Computed values

We ran DFT (r2SCAN) on the (001) face of orthorhombic LuSn2 (Cmcm) (outermost layer LuSn2, subsurface LuSn2) and found that its outward displacement of the outermost Lu atoms relative to the slab centre is -0.02 Å and its outward displacement of the outermost Sn atoms relative to the slab centre is 0.14 Å.

When orthorhombic Si2N2O (Cmc21) is calculated with DFT (PBEsol), the lowest optical phonon frequency at Γ (imaginary shown as negative) is 175.2 cm-1, the mean phonon thermal conductivity κ_ph at a temperature of 300 K is 75.85 W m-1 K-1 and the isotropic average of the lattice thermal conductivity tensor at 300 K in the absence of isotopic disorder is 77.01 W m-1 K-1.